DFT results

* perovskite Mn2CrSbO6: r2SCAN+DMFT at 600 K with no U on the anions photon energy at α = 5 × 10⁴ cm⁻¹ for an insulator in DMFT 2.6 eV, α_sol (200 nm film, DMFT) 19.1 %, DMFT absorption coefficient at 633 nm 0.0 per μm, DMFT reflectance at 633 nm 15 %, computed paramagnetic bandgap E_g in the dynamical mean-field theory optics calculation 2.1 eV
* calcite-type CrBO3: r2SCAN+DMFT at 600 K with no U on the anions photon energy at α = 5 × 10⁴ cm⁻¹ for an insulator in DMFT 3.3 eV, DMFT solar absorptance of an insulating film 200 nm thick 5 %, DMFT absorption coefficient at 633 nm 0.0 per μm, DMFT reflectance at 633 nm 12 %, PM-phase bandgap E_g in the DMFT calculation of optical spectra 2.8 eV